DFT results

Within r2SCAN+U, monoclinic FeNbO4 (P2/c, #13) is found to have a main component Vzz of the EFG tensor at Fe of 1.79 ×10²¹ V/m², an electric field gradient asymmetry η at the iron nucleus of 0.59, a main component Vzz of the EFG tensor at Nb of 8.27 ×10²¹ V/m², an electric field gradient asymmetry η at the niobium nucleus of 0.06, a modulus of the niobium nuclear quadrupole coupling e²Qq/h of 64.0 MHz and a highest NQR transition frequency for Nb of 10.7 MHz.